Simulation summary

| Crystal | Symmetry | Case | Theory | Remark | Result |
|---|---|---|---|---|---|
| thallium bismuth disulfide (TlBiS<sub>2</sub>) | R-3m, rhombohedral | holes | HSE06 + SOC | - | maximum power factor divided by relaxation time at room temperature 11 ×10¹⁰ W/(m K² s); maximum power factor divided by relaxation time at 600 K 40 ×10¹⁰ W/(m K² s); maximum power factor divided by relaxation time at 900 K 81 ×10¹⁰ W/(m K² s) |
| CuMg<sub>2</sub>InS<sub>4</sub> | I-42m, tetragonal | electrons | HSE06 + SOC | - | maximum power factor divided by relaxation time at room temperature 2.0 ×10¹⁰ W/(m K² s); maximum power factor divided by relaxation time at 600 K 5.3 ×10¹⁰ W/(m K² s); maximum power factor divided by relaxation time at 900 K 9.4 ×10¹⁰ W/(m K² s) |
| Cu2ZnGeSe4 | I-4 | electrons | HSE06 + SOC | - | maximum PF/τ at room temperature with a Seebeck coefficient of at least 100 μV/K in magnitude 1.6 ×10¹⁰ W/(m K² s) |
| SrCaAgBi | F-43m, cubic | holes | HSE06 + SOC | - | maximum PF/τ at room temperature with a Seebeck coefficient of at least 100 μV/K in magnitude 19 ×10¹⁰ W/(m K² s) |
| CdZnSeS | R3m, rhombohedral | holes | r2SCAN + SOC | The undoped crystal's own electrons and holes change the coefficient by 10 μV/K or more up to 10¹⁸ per cm³ at 900 K, and the second set's often at heavier doping and lower temperature too. Those values hang on the gap, and on giving electrons and holes the same relaxation time. r2SCAN usually makes a gap too narrow. HSE06 gives these bands a gap of 1.49 eV | maximum power factor divided by relaxation time at room temperature 5.1 ×10¹⁰ W/(m K² s); maximum power factor divided by relaxation time at 600 K 18 ×10¹⁰ W/(m K² s); maximum power factor divided by relaxation time at 900 K 34 ×10¹⁰ W/(m K² s) |
| TlPO4 | Cmcm | holes | r2SCAN + SOC | - | maximum PF/τ at room temperature with a Seebeck coefficient of at least 100 μV/K in magnitude 12 ×10¹⁰ W/(m K² s) |
| Zn2TeSe | P-4m2 | holes | r2SCAN + SOC | - | maximum power factor divided by relaxation time at room temperature 5.7 ×10¹⁰ W/(m K² s); maximum power factor divided by relaxation time at 600 K 19 ×10¹⁰ W/(m K² s); maximum power factor divided by relaxation time at 900 K 42 ×10¹⁰ W/(m K² s) |
| LaInF<sub>6</sub> | Fm-3m, cubic | holes | r2SCAN + SOC | - | maximum power factor divided by relaxation time at room temperature 24 ×10¹⁰ W/(m K² s); maximum power factor divided by relaxation time at 600 K 31 ×10¹⁰ W/(m K² s); maximum power factor divided by relaxation time at 900 K 33 ×10¹⁰ W/(m K² s) |
| C<sub>11</sub>H<sub>16</sub>N<sub>2</sub>O<sub>6</sub>Zn | P1, triclinic | electrons | HSE06 + SOC | The electrons are so heavy that they may hop rather than move in bands, which the calculation assumes | maximum power factor divided by relaxation time at room temperature 6.3 ×10¹⁰ W/(m K² s); maximum power factor divided by relaxation time at 600 K 5.3 ×10¹⁰ W/(m K² s); maximum power factor divided by relaxation time at 900 K 4.2 ×10¹⁰ W/(m K² s) |
| HfS2 | R-3m | electrons | HSE06 + SOC | - | maximum power factor divided by relaxation time at room temperature 15 ×10¹⁰ W/(m K² s); maximum power factor divided by relaxation time at 600 K 42 ×10¹⁰ W/(m K² s); maximum power factor divided by relaxation time at 900 K 75 ×10¹⁰ W/(m K² s) |
| hafnium nitride iodide (HfNI) | R-3m, rhombohedral | holes | HSE06 + SOC | - | maximum power factor divided by relaxation time at room temperature 4.2 ×10¹⁰ W/(m K² s); maximum power factor divided by relaxation time at 600 K 12 ×10¹⁰ W/(m K² s); maximum power factor divided by relaxation time at 900 K 21 ×10¹⁰ W/(m K² s) |
| PbTi<sub>3</sub>O<sub>7</sub> | P2<sub>1</sub>/m, monoclinic | electrons | r2SCAN + SOC | - | maximum power factor divided by relaxation time at room temperature 12 ×10¹⁰ W/(m K² s); maximum power factor divided by relaxation time at 600 K 18 ×10¹⁰ W/(m K² s); maximum power factor divided by relaxation time at 900 K 21 ×10¹⁰ W/(m K² s) |
| SnWO4 | P21/c | holes | HSE06 + SOC | - | maximum power factor divided by relaxation time at room temperature 13 ×10¹⁰ W/(m K² s); maximum power factor divided by relaxation time at 600 K 22 ×10¹⁰ W/(m K² s); maximum power factor divided by relaxation time at 900 K 26 ×10¹⁰ W/(m K² s) |
| lithium tetrabromogallate (LiGaBr<sub>4</sub>) | P2<sub>1</sub>/c, monoclinic | holes | r2SCAN + SOC | - | maximum power factor divided by relaxation time at room temperature 5.9 ×10¹⁰ W/(m K² s); maximum power factor divided by relaxation time at 600 K 10 ×10¹⁰ W/(m K² s); maximum power factor divided by relaxation time at 900 K 11 ×10¹⁰ W/(m K² s) |
| ZrTeO<sub>5</sub> | C2/c, monoclinic | electrons | HSE06 + SOC | - | maximum power factor divided by relaxation time at room temperature 3.6 ×10¹⁰ W/(m K² s); maximum power factor divided by relaxation time at 600 K 10 ×10¹⁰ W/(m K² s); maximum power factor divided by relaxation time at 900 K 21 ×10¹⁰ W/(m K² s) |
| SrCrO4 | I41/a | electrons | r2SCAN + SOC | - | maximum power factor divided by relaxation time at room temperature 9.7 ×10¹⁰ W/(m K² s); maximum power factor divided by relaxation time at 600 K 20 ×10¹⁰ W/(m K² s); maximum power factor divided by relaxation time at 900 K 24 ×10¹⁰ W/(m K² s) |
| BaIr4S8 | C2/m | electrons | r2SCAN + SOC | The undoped crystal's own electrons and holes change the coefficient by 10 μV/K or more up to 10¹⁹ per cm³ at 900 K, and the second set's often at heavier doping and lower temperature too. Those values hang on the gap, and on giving electrons and holes the same relaxation time. r2SCAN usually makes a gap too narrow. HSE06 gives these bands a gap of 1.61 eV | maximum power factor divided by relaxation time at room temperature 7.6 ×10¹⁰ W/(m K² s); maximum power factor divided by relaxation time at 600 K 13 ×10¹⁰ W/(m K² s); maximum power factor divided by relaxation time at 900 K 13 ×10¹⁰ W/(m K² s) |
| Zr<sub>3</sub>O<sub>3</sub>N<sub>2</sub> | Cmcm, orthorhombic | holes | r2SCAN + SOC | - | maximum power factor divided by relaxation time at room temperature 30 ×10¹⁰ W/(m K² s); maximum power factor divided by relaxation time at 600 K 60 ×10¹⁰ W/(m K² s); maximum power factor divided by relaxation time at 900 K 72 ×10¹⁰ W/(m K² s) |
| InSeS | P2<sub>1</sub>/c, monoclinic | electrons | r2SCAN + SOC | - | maximum power factor divided by relaxation time at room temperature 7.8 ×10¹⁰ W/(m K² s); maximum power factor divided by relaxation time at 600 K 18 ×10¹⁰ W/(m K² s); maximum power factor divided by relaxation time at 900 K 24 ×10¹⁰ W/(m K² s) |
| BeSnSb2 | I-42d | holes | r2SCAN + SOC | The undoped crystal's own electrons and holes change the coefficient by 10 μV/K or more up to 10¹⁹ per cm³ at 300 K, up to 10¹⁹ at 600 K and up to 10²⁰ at 900 K, and the second set's often at heavier doping and lower temperature too. Those values hang on the gap, and on giving electrons and holes the same relaxation time. r2SCAN usually makes a gap too narrow. HSE06 gives these bands a gap of 0.37 eV | maximum PF/τ at 600 K with a Seebeck coefficient of at least 100 μV/K in magnitude 14 ×10¹⁰ W/(m K² s); maximum PF/τ at 900 K with a Seebeck coefficient of at least 100 μV/K in magnitude 30 ×10¹⁰ W/(m K² s) |
| MgZn<sub>2</sub>O<sub>3</sub> | P-3m1, trigonal | holes | r2SCAN + SOC | - | maximum power factor divided by relaxation time at room temperature 42 ×10¹⁰ W/(m K² s); maximum power factor divided by relaxation time at 600 K 100 ×10¹⁰ W/(m K² s); maximum power factor divided by relaxation time at 900 K 130 ×10¹⁰ W/(m K² s) |
| Sc3GaO6 | R-3 | electrons | HSE06 + SOC | - | maximum power factor divided by relaxation time at room temperature 15 ×10¹⁰ W/(m K² s); maximum power factor divided by relaxation time at 600 K 21 ×10¹⁰ W/(m K² s); maximum power factor divided by relaxation time at 900 K 25 ×10¹⁰ W/(m K² s) |
| sulvanite-type copper tantalum telluride | - | holes | r2SCAN + SOC | The undoped crystal's own electrons and holes change the coefficient by 10 μV/K or more up to 10¹⁸ per cm³ at 900 K, and the second set's often at heavier doping and lower temperature too. Those values hang on the gap, and on giving electrons and holes the same relaxation time. r2SCAN usually makes a gap too narrow. HSE06 gives these bands a gap of 1.58 eV | maximum PF/τ at room temperature with a Seebeck coefficient of at least 100 μV/K in magnitude 5.5 ×10¹⁰ W/(m K² s); maximum PF/τ at 600 K with a Seebeck coefficient of at least 100 μV/K in magnitude 22 ×10¹⁰ W/(m K² s) |
| AgHg<sub>2</sub>InS<sub>4</sub> | Cm, monoclinic | holes | r2SCAN + SOC | The undoped crystal's own electrons and holes change the coefficient by 10 μV/K or more up to 10¹⁹ per cm³ at 300 K, up to 10²⁰ at 600 K and up to 10²⁰ at 900 K, and the second set's often at heavier doping and lower temperature too. Those values, of which some even have their sign reversed, hang on the gap, and on giving electrons and holes the same relaxation time. r2SCAN usually makes a gap too narrow. HSE06 gives these bands a gap of 0.68 eV | maximum power factor divided by relaxation time at room temperature 7.4 ×10¹⁰ W/(m K² s); maximum power factor divided by relaxation time at 600 K 18 ×10¹⁰ W/(m K² s); maximum power factor divided by relaxation time at 900 K 27 ×10¹⁰ W/(m K² s) |
| lanthanum diarsenide (LaAs<sub>2</sub>) | P2<sub>1</sub>/c, monoclinic | holes | r2SCAN + SOC | The undoped crystal's own electrons and holes change the coefficient by 10 μV/K or more up to 10¹⁸ per cm³ at 300 K, up to 10¹⁹ at 600 K and up to 10²⁰ at 900 K, and the second set's often at heavier doping and lower temperature too. Those values, of which some even have their sign reversed, hang on the gap, and on giving electrons and holes the same relaxation time. r2SCAN usually makes a gap too narrow. HSE06 gives these bands a gap of 0.37 eV | maximum PF/τ at room temperature with a Seebeck coefficient of at least 100 μV/K in magnitude 6.9 ×10¹⁰ W/(m K² s) |
| Bi<sub>3</sub>InSn<sub>2</sub>Se<sub>8</sub> | C2/m, monoclinic | electrons | HSE06 + SOC | - | maximum power factor divided by relaxation time at room temperature 3.2 ×10¹⁰ W/(m K² s); maximum power factor divided by relaxation time at 600 K 5.2 ×10¹⁰ W/(m K² s); maximum power factor divided by relaxation time at 900 K 6.4 ×10¹⁰ W/(m K² s) |
| NbIrSi | Pnma, orthorhombic | holes | r2SCAN + SOC | The undoped crystal's own electrons and holes change the coefficient by 10 μV/K or more up to 10²¹ per cm³ at 300 K, up to 10²¹ at 600 K and up to 10²¹ at 900 K, and the second set's often at heavier doping and lower temperature too. Those values, of which some even have their sign reversed, hang on the overlap, and on giving electrons and holes the same relaxation time. HSE06 gives these bands no gap | maximum power factor divided by relaxation time at 600 K 0.0070 ×10¹⁰ W/(m K² s); maximum power factor divided by relaxation time at 900 K 0.10 ×10¹⁰ W/(m K² s) |
| CaZn<sub>2</sub>N<sub>2</sub> | P-3m1, trigonal | holes | HSE06 + SOC | - | maximum power factor divided by relaxation time at room temperature 11 ×10¹⁰ W/(m K² s); maximum power factor divided by relaxation time at 600 K 35 ×10¹⁰ W/(m K² s); maximum power factor divided by relaxation time at 900 K 64 ×10¹⁰ W/(m K² s) |
| SrSnTa<sub>2</sub>O<sub>7</sub> | I-4m2, tetragonal | electrons | HSE06 + SOC | - | maximum power factor divided by relaxation time at room temperature 6.0 ×10¹⁰ W/(m K² s); maximum power factor divided by relaxation time at 600 K 16 ×10¹⁰ W/(m K² s); maximum power factor divided by relaxation time at 900 K 28 ×10¹⁰ W/(m K² s) |
| Ba2Ge | Pnma | holes | r2SCAN + SOC | The undoped crystal's own electrons and holes change the coefficient by 10 μV/K or more up to 10¹⁸ per cm³ at 300 K, up to 10¹⁹ at 600 K and up to 10²⁰ at 900 K, and the second set's often at heavier doping and lower temperature too. Those values, of which some even have their sign reversed, hang on the gap, and on giving electrons and holes the same relaxation time. r2SCAN usually makes a gap too narrow. HSE06 gives these bands a gap of 0.33 eV | maximum PF/τ at room temperature with a Seebeck coefficient of at least 100 μV/K in magnitude 4.0 ×10¹⁰ W/(m K² s) |
| ZnGaAlTe<sub>3</sub>Se | P1, triclinic | electrons | HSE06 + SOC | - | maximum PF/τ at room temperature with a Seebeck coefficient of at least 100 μV/K in magnitude 3.3 ×10¹⁰ W/(m K² s); maximum PF/τ at 600 K with a Seebeck coefficient of at least 100 μV/K in magnitude 19 ×10¹⁰ W/(m K² s) |
| hexagonal trisodium antimonide | - | holes | HSE06 + SOC | - | maximum PF/τ at room temperature with a Seebeck coefficient of at least 100 μV/K in magnitude 6.0 ×10¹⁰ W/(m K² s) |